Calculated properties

DFT (r2SCAN) predicts that ZrTaFeAl3 (R3m) has a softest optical mode frequency at q = 0 (negative if unstable) of 115.1 cm-1.
DFT-PBEsol gives CoCuAl (I4mm) a DOS within ~0.2 eV of E_F of 0.513 states/eV per atom and an avg. Fermi velocity v_F of 3.676 10⁵ m/s.
r2SCAN+rVV10 predicts that C9H17NO3 (P2_1) has an energy above the convex hull of 79 meV/atom, a cohesive energy (E_coh) of 4.46 eV/atom and a crystal density of 1.29 g/cc.
r2SCAN+U gives Bi3NiMn2O9 (C2/c) an abs(C_Q) for Mn of 14.1 MHz and a highest pure quadrupole resonance frequency of manganese of 4.13 MHz.
DFT (r2SCAN) predicts that Zr6Sb2P (P-62m) has a width of the hyperbolic region of 0.00 eV and a mean ε2 over 800–2500 nm (interband only, no Drude term) of 34.
r2SCAN+rVV10 with HSE06 band edges predicts that a substitutional fluorine impurity at the selenium site (FSe) in 3R-MoSeS (R3m) has a no. of unpaired electrons for defect charge +1 of 0.00, a no. of unpaired electrons for defect charge 0 of 1 and a no. of unpaired electrons for defect charge -1 of 0.00.
DFT-PBEsol gives the (100) face of V7Sn (I4/mmm) (thickness t = 6.4 Å) a surface formation energy of 2.46 J m⁻².
DFT (r2SCAN) predicts that KSr3(CO3)4 (R32) has a nearest-neighbour C–O distance of 1.28 angstrom, a nearest-neighbour Sr–O distance of 2.47 angstrom and a nearest-neighbour K–O distance of 2.77 angstrom.
r2SCAN+U+rVV10 predicts that Na2Fe2Cl7 (P2_1) has an energy above the convex hull of 66 meV/atom and a crystal density of 2.30 g/cc.
DFT (r2SCAN) predicts that LuNiPb (P-62m) has a real part ε_1 of the complex permittivity for 633 nm light of 0.76 and an ε″(633 nm) of 21.
DFT (r2SCAN) gives Heusler LiAg2In (Fm-3m) an average Bader volume of Li of 3.6 Å3, an average Bader volume of Ag of 23.2 Å3 and an average Bader volume of In of 20.9 Å3.
r2SCAN+rVV10 gives Sr4SbNTe (Cmcm) a formation energy per atom of -1.39 eV/atom.
r2SCAN+rVV10 gives 1L InSe on a Pt(110) electrode an unrelaxed interfacial cleavage energy of 1.28 J m⁻², an interfacial spacing of 2.22 angstrom, a contact work function of 5.34 eV and a change in vacuum level upon adsorption of the 2D material of -0.634 eV.
DFT (r2SCAN) predicts that Y5SbS4 (Immm) has a spectral position of the reflectivity minimum of 480 nm and a reflectivity at the dip wavelength of 14 %.
r2SCAN+rVV10 shifted to the HSE06 gap gives MgGa2Br4 (C2/m) a n_b(589 nm) of 2.22, a refractive index for 589 nm light polarised at an angle of 7° to the a-axis of 2.23 and a n (λ = 589 nm, E nearly ⊥ ab) of 2.59.
r2SCAN+rVV10 predicts that GaC3NH12 (R3m) has a formation energy per atom of -0.11 eV/atom.
DFT (r2SCAN) gives Ca3Ni4Sn4 (I-43m) an electronic density of states at the Fermi level N(E_F) of 0.61 per eV per atom.
r2SCAN+rVV10 gives Rb2MnNp2Te6 (C2/m) a N_3d(E_F) of Mn in states/(eV·Mn atom) of 0.36, a N_6d(E_F) of Np in states/(eV·Np atom) of 0.14, a N_5f(E_F) of Np in states/(eV·Np atom) of 1.16, a N_5s(E_F) of Te in states/(eV·Te atom) of 0.009 and a N_5p(E_F) of Te in states/(eV·Te atom) of 0.57.
LAK predicts that TiWGe2Si2 (F222) has a DOS within ~0.4 eV of E_F of 0.297 states/eV per atom.
DFT (r2SCAN) gives ZnGa2GeP4 (I-4) a bulk modulus B_0 of 86 GPa.
r2SCAN+rVV10 predicts that RbNaHfBr6 (P-31c) has an average Rb Bader charge of 0.86 e, an average Na Bader charge of 0.87 e, an average Hf Bader charge of 2.35 e and an average Br Bader charge of -0.68 e.
hybrid DFT (HSE06) predicts that C3H13Cl2N3OPt (P-1) has a calculated bandgap energy of 3.41 eV.
r2SCAN+U gives Tl2NiAsF6 (P-1) a separation of the two highest valence bands in the VBM spin channel of 1.18 eV.
r2SCAN+U predicts that Sr2MnO3F (P4/nmm) has an rms thermal displacement of Sr atoms parallel to c at 298 K of 0.073 angstrom, an rms thermal displacement of Sr atoms normal to the c axis at 298 K of 0.081 angstrom, an rms thermal displacement of Mn atoms parallel to c at 298 K of 0.070 angstrom, an rms thermal displacement of Mn atoms normal to the c axis at 298 K of 0.055 angstrom, an rms thermal displacement of O atoms parallel to c at 298 K of 0.097 angstrom and an rms thermal displacement of O atoms normal to the c axis at 298 K of 0.081 angstrom.